Computed values

| formula | symmetry | theory | result |
|---|---|---|---|
| triclinic GaAg$_{4}$Mg$_{2}$ | P1, no. 1 | DFT (r2SCAN) | energy above hull (E$_{hull}$) 45 meV atom⁻¹; cohesive energy E$_{c}$ 2.63 eV atom⁻¹; DOS at E$_{F}$ 0.27 per eV per atom; unrenormalised electronic heat capacity coefficient 4.41 mJ/(mol K²); ρ$_{calc}$ 7.34 g/cm3 |
| olivine-type nickel(III) phosphate (NiPO4) | - | r2SCAN+U | energy above hull (E$_{hull}$) 149 meV atom⁻¹; DOS at E$_{F}$ 0.14 per eV per atom; unrenormalised electronic heat capacity coefficient 2.04 mJ/(mol K²); ρ$_{calc}$ 4.05 g/cm3 |